Computed values

Sc4Os3Ru3Co2 (R-3m) (superlattice with a 2 + 2 repeat) was studied in r²SCAN, where its volume equals 15.7 A^3/atom.

Ba3Al2Ge2 (C2/m) was studied in r²SCAN, where its volume equals 32.3 A^3/atom.

Within r²SCAN, MgAuZn (P63/mmc) is found to have a volume of 17.0 A^3/atom.

KAgCd (Imm2) was studied in r²SCAN, where its volume equals 28.5 A^3/atom.

Within PBEsol, FrKTiCl6 (F-43m) is found to have a volume of 28.4 A^3/atom.

Within r²SCAN+rVV10, Y6RhBi2 (P-62m) is found to have a volume of 27.9 A^3/atom.

HgSnS (P21/m) was studied in HSE06, where its volume equals 30.5 A^3/atom.

Zr6MnZn5 (Immm) was studied in r²SCAN, where its volume equals 18.0 A^3/atom.

Cu2ZnSiSeSTe2 (Cm) was studied in r²SCAN, where its volume equals 22.9 A^3/atom.

Within r²SCAN, Ca2Pt4AgSi3 (P-4m2) is found to have a volume of 18.1 A^3/atom.

MgZn2S3 (Cc) was studied in r²SCAN, where its volume equals 20.6 A^3/atom.

BeAl2GeN4 (Pmn21) was studied in HSE06, where its volume equals 9.8 A^3/atom.